compound; space group; method; result
MgTaPt2; P4/mmm; MACE-MPA-0 (machine-learned potential); "unit-cell volume 64.63 Å³; number of formula units Z 1"
As2S3; Pnma; r²SCAN+rVV10; unit cell volume (Z = 4) 440.2 Å³
IrO2 (iridium(IV) oxide); P4_2/mnm; MS-B86bl; volume of the conventional unit cell (6 atoms) 64.77 Å³
TmPt4In; F-43m; r²SCAN; unit cell volume (24 atoms) 431.0 Å³